Simulation summary

AuK2Cs3Sb2 (No. 166) by PET-OMAD-S (machine-learned potential) -> cell volume (hexagonal axes, 24 atoms) 945.4 Å³, volume per atom 39.39 Å³
ordered Sn1.5Ge0.5C (No. 156) by rVV10 -> unit cell volume (12 atoms) 249.6 Å³
Co2BrCl5 (No. 38) by rev-vdW-DF2 -> conventional cell volume 350.0 Å³, number of formula units Z 2, volume per atom 21.88 Å³
zinc-blende GaSb (F-43m) by GGA-PBE -> cell volume 239.9 Å³, number of formula units Z 4, volume per atom 29.99 Å³
Mn4NiO5 (No. 87) by r2SCAN+U -> unit-cell volume (20 atoms) 211.6 Å³, volume per atom 10.58 Å³
GaZnPS (No. 160) by r2SCAN+rVV10 -> volume of the unit cell (hexagonal axes, 12 atoms) 237.5 Å³
Cd4Se3Te (Cm) by PET-OMAD-S (machine-learned potential) -> volume of the unit cell 473.3 Å³, number of formula units Z 2
Hf4GeSi (No. 97) by r2SCAN+rVV10 -> unit-cell volume 224.0 Å³, number of formula units Z 2
C15 ScIr2 (Fd-3m) by r²SCAN -> unit cell volume (Z = 8) 398.4 Å³, volume per atom 16.60 Å³
V6GeAs (No. 200) by PET-OMat-S (machine-learned potential) -> volume of the unit cell 107.1 Å³, number of atoms in the cell 8, volume per atom 13.39 Å³
NiCo2Rh (No. 99) by GGA-PBEsol -> unit cell volume (4 atoms) 45.34 Å³, volume per atom 11.33 Å³
In2Au4SbBi (Fmmm) by PET-MAD-S 1.6 (machine-learned potential) -> conventional cell volume 758.8 Å³, number of formula units Z 4, volume per atom 23.71 Å³
Cu5NiSn2 (Pmm2) by MACE-MPA-0 (machine-learned potential) -> cell volume V (8 atoms) 112.9 Å³, volume per atom 14.11 Å³
Al2NiRh2Ru3 (No. 123) by PET-OMat-S (machine-learned potential) -> cell volume V 107.3 Å³, number of formula units Z 1, volume per atom 13.41 Å³
Ir3ThB2 (No. 191) by r2SCAN+rVV10 -> volume of the unit cell 82.98 Å³, number of atoms in the cell 6
AlMnAsSe (No. 160) by r²SCAN -> unit-cell volume (hexagonal axes, Z = 12) 1143 Å³
aluminium sulfide (No. 9) by r²SCAN -> volume of the conventional unit cell 438.0 Å³, number of formula units Z 4
Pd4YMg3 (No. 123) by GGA-PBEsol -> conventional cell volume (8 atoms) 135.8 Å³, volume per atom 16.98 Å³
NbBaSbO6 (No. 8) by HSE -> unit cell volume (18 atoms) 285.2 Å³
NiBSb2 (I4/mmm) by r2SCAN+rVV10 -> unit cell volume (Z = 4) 296.5 Å³
Re4S5Se3 (No. 8) by r2SCAN+D3(BJ)-ATM -> unit-cell volume 457.9 Å³, number of formula units Z 2
PbSi3C2Ge2 (No. 156) by GGA-PBE -> unit-cell volume 133.1 Å³, number of atoms in the cell 8
ZnIr2B2 (No. 139) by revTPSS -> cell volume V 108.6 Å³, number of atoms in the cell 10, volume per atom 10.86 Å³
CdCu3O4 (R3m) by r²SCAN -> volume of the unit cell (hexagonal axes) 293.7 Å³, number of atoms in the cell 24
ordered Si0.5Ge0.125Sn0.375 (No. 8) by GGA-PBEsol -> conventional cell volume 405.1 Å³, number of atoms in the cell 16
SnAuCu2 (No. 216) by SCAN -> volume of the conventional unit cell (Z = 4) 251.1 Å³
SnSi3O8 (No. 5) by rigid-ion Morse (force field) -> unit cell volume 354.6 Å³, number of formula units Z 2
MnPdPt2O6 (P2/m) by r2SCAN+U -> volume of the unit cell 114.8 Å³, number of formula units Z 1, volume per atom 11.48 Å³
rock-salt SrO (Fm-3m) by vdW-DF2 -> unit cell volume (Z = 4) 146.1 Å³
silver gallium telluride (No. 14) by r2SCAN+rVV10 -> conventional cell volume 469.8 Å³, number of atoms in the cell 16, volume per atom 29.36 Å³
W3Ge4 (No. 139) by HSE -> volume of the conventional unit cell 210.0 Å³, number of formula units Z 2
Mo2WTaS8 (No. 156) by PBE+D3(BJ) -> unit cell volume 212.1 Å³, number of formula units Z 1